Formula & Space group & Case & Functional & Remark & Result \\
\hline
Ta2O5 & Pmma & electron carriers & HSE06 + spin-orbit coupling & - & Seebeck coefficient α for a doping density of 1e+18/cm³ at 300 K -466 μV K⁻¹; Seebeck coefficient α for a doping density of 1e+19/cm³ at 300 K -271 μV K⁻¹; Seebeck coefficient α for a doping density of 1e+20/cm³ at 300 K -106 μV K⁻¹; Seebeck coefficient α for a doping density of 1e+21/cm³ at 300 K -45 μV K⁻¹ \\
Ca2AlSbO6 & P2_1/c & electron carriers & HSE06 + spin-orbit coupling & - & Seebeck coefficient α for a doping density of 1e+18/cm³ at 300 K -400 μV K⁻¹; Seebeck coefficient α for a doping density of 1e+19/cm³ at 300 K -210 μV K⁻¹; Seebeck coefficient α for a doping density of 1e+20/cm³ at 300 K -68 μV K⁻¹ \\
AgScF4 & P2_1/c & hole-type charge carriers & HSE06 + spin-orbit coupling & - & Seebeck coefficient α for a doping density of 1e+18/cm³ at 300 K 653 μV K⁻¹; Seebeck coefficient α for a doping density of 1e+19/cm³ at 300 K 455 μV K⁻¹; Seebeck coefficient α for a doping density of 1e+20/cm³ at 300 K 263 μV K⁻¹; Seebeck coefficient α for a doping density of 1e+21/cm³ at 300 K 106 μV K⁻¹ \\
rhombohedral YOF & R-3m & electron carriers & r2SCAN + spin-orbit coupling & - & Seebeck coefficient α for a doping density of 1e+18/cm³ at 300 K -665 μV K⁻¹; Seebeck coefficient α for a doping density of 1e+19/cm³ at 300 K -466 μV K⁻¹; Seebeck coefficient α for a doping density of 1e+20/cm³ at 300 K -268 μV K⁻¹; Seebeck coefficient α for a doping density of 1e+21/cm³ at 300 K -81 μV K⁻¹ \\
YAg3P2S8 & C2/c & electron carriers & HSE06 + spin-orbit coupling & - & Seebeck coefficient α for a doping density of 1e+18/cm³ at 300 K -542 μV K⁻¹; Seebeck coefficient α for a doping density of 1e+19/cm³ at 300 K -347 μV K⁻¹; Seebeck coefficient α for a doping density of 1e+20/cm³ at 300 K -174 μV K⁻¹; Seebeck coefficient α for a doping density of 1e+21/cm³ at 300 K -59 μV K⁻¹ \\
SrAu2GeSe4 & I222 & electron carriers & HSE06 + spin-orbit coupling & - & Seebeck coefficient α for a doping density of 1e+18/cm³ at 300 K -415 μV K⁻¹; Seebeck coefficient α for a doping density of 1e+19/cm³ at 300 K -227 μV K⁻¹; Seebeck coefficient α for a doping density of 1e+20/cm³ at 300 K -82 μV K⁻¹; Seebeck coefficient α for a doping density of 1e+21/cm³ at 300 K -44 μV K⁻¹ \\
BaMgSnSb2 & Cmc2_1 & hole-type charge carriers & r2SCAN + spin-orbit coupling & The undoped crystal's own electrons and holes change the coefficient by 10 μV/K or more up to 10²¹ per cm³ at 300 K, up to 10²¹ at 600 K and up to 10²¹ at 900 K, and the second set's often at heavier doping and lower temperature too. Those values, of which some even have their sign reversed, hang on the overlap, and on giving electrons and holes the same relaxation time. r2SCAN can close a real gap. HSE06 gives these bands no gap & Seebeck coefficient α for a doping density of 1e+18/cm³ at 300 K -4 μV K⁻¹; Seebeck coefficient α for a doping density of 1e+19/cm³ at 300 K -4 μV K⁻¹; Seebeck coefficient α for a doping density of 1e+20/cm³ at 300 K -3 μV K⁻¹; Seebeck coefficient α for a doping density of 1e+21/cm³ at 300 K 8 μV K⁻¹ \\
Ba7In2Se6F8 & C2/m & electrons & r2SCAN + spin-orbit coupling & - & Seebeck coefficient α for a doping density of 1e+18/cm³ at 300 K -433 μV K⁻¹; Seebeck coefficient α for a doping density of 1e+19/cm³ at 300 K -243 μV K⁻¹; Seebeck coefficient α for a doping density of 1e+20/cm³ at 300 K -85 μV K⁻¹ \\